Task: estimate the r²SCAN result for triclinic KCu₂Cl₄F (P1̄).
Answer: unit cell volume 755.5 Å³ and number of atoms in the cell 32

Task: estimate the r²SCAN result for tetragonal HoBi₂O₄Br (P4/mmm).
Answer: cell volume (8 atoms) 138.2 Å³

Task: estimate the PBEsol+D3(BJ) result for rhombohedral MgHg₃S₂Se₂ (R3m).
Answer: cell volume (hexagonal axes) 623.3 Å³ and number of formula units Z 3

Task: estimate the GGA-PBEsol result for tetragonal TaNbIr₄Al₆ (I4/mmm).
Answer: conventional cell volume 344.4 Å³ and number of formula units Z 2

Task: estimate the r2SCAN+U result for monoclinic VPO₄·H₂O (C2/c).
Answer: unit cell volume (Z = 4) 350.3 Å³

Task: estimate the r²SCAN result for CsCl-type CoSi (Pm3̄m).
Answer: cell volume 21.10 Å³, number of atoms in the cell 2 and volume per atom 10.55 Å³

Task: estimate the r²SCAN result for monoclinic ordered Mg₀.₂Zn₀.₈Se₀.₆Te₀.₄ (Cm).
Answer: volume of the unit cell (20 atoms) 515.1 Å³

Task: estimate the DFT-LDA result for monoclinic MoF₅ (C2/c).
Answer: cell volume (Z = 4) 289.5 Å³

Task: estimate the r2SCAN+SOC result for NbZrTa2Ge2 (I4mm).
Answer: unit cell volume 215.4 Å³ and number of atoms in the cell 12

Task: estimate the r²SCAN result for tetragonal SrVRuAs₂ (I4̄m2).
Answer: volume of the conventional unit cell (Z = 2) 203.0 Å³

Task: estimate the r²SCAN result for cubic MgPd₂Sn (Fm3̄m).
Answer: unit cell volume 267.2 Å³, number of formula units Z 4 and volume per atom 16.70 Å³

Q: What does DFT-LDA give for BiAlF6 (R-3)?
A: The volume of the conventional unit cell (hexagonal axes, 24 atoms) is 305.4 Å³ and the volume per atom is 12.73 Å³.

Task: estimate the r2SCAN+rVV10 result for monoclinic CuCrP₂S₆ (C2/c).
Answer: conventional cell volume 762.0 Å³, number of atoms in the cell 40 and volume per atom 19.05 Å³

Task: estimate the HSE result for Al2BAs3 (Imm2).
Answer: unit-cell volume (Z = 2) 233.9 Å³ and volume per atom 19.50 Å³

Q: What does SevenNet-l3i5 (machine-learned potential) give for SrCd2P2 (P-3m1)?
A: The cell volume V is 122.0 Å³, the number of formula units Z is 1 and the volume per atom is 24.40 Å³.

Task: estimate the PET-OMAD-S (machine-learned potential) result for trigonal ordered CdS₀.₂₅Se₀.₅Te₀.₂₅ (P3m1).
Answer: unit-cell volume (8 atoms) 229.6 Å³